At the r²SCAN+rVV10 level, Cs2SiTe4 (space group C2/m, #12) shows a volume of 43.0 Å³ per atom.